Calculated properties

## Pr3Au3Sb4 (I-43d)
r2SCAN+rVV10 results
highest phonon frequency: 161 cm-1
mean phonon frequency: 104 cm-1
Debye temperature of the mean phonon frequency: 200 K
widest phonon gap: 6 cm-1
zero point energy: 19.4 meV/atom
isochoric specific heat at 298 K: 0.162 J/(g K)

## KCo(HCO<sub>2</sub>)<sub>3</sub> (C2/c)
r2SCAN+U results
highest phonon frequency: 2961 cm-1
mean phonon frequency: 764 cm-1
Debye temperature of the mean phonon frequency: 1465 K
widest phonon gap: 1245 cm-1
zero point energy: 142.0 meV/atom
isochoric specific heat at 298 K: 0.861 J/(g K)